| formula | symmetry | system | method | remark | result |
|---|---|---|---|---|---|
| C18H18N4NiO6 | P-1, #2 | - | r2SCAN+rVV10 | - | elastic tensor component C45 -1.5 GPa; elastic tensor component C46 -2.5 GPa; elastic tensor component C56 1.6 GPa |
| NbRb3Te4 (100) | I-43m, #217 | - | r2SCAN+rVV10 | - | surface energy γ 0.25 J m-2 |
| amorphous Al2O3 | - | Y on Al's site, mean over sites | HSE06 | this method missed its lab check; a learned potential made the glass | unrelaxed charge transition level from E_VBM, +1 → 0 in the +1 geometry 2.81 eV; vertical (Franck–Condon) +1 → 0 transition level below the CBM 2.71 eV |
| WMgRbN3 | Cmcm, #63 | - | r2SCAN+rVV10 | - | atomic volume 14.0 Å3/atom |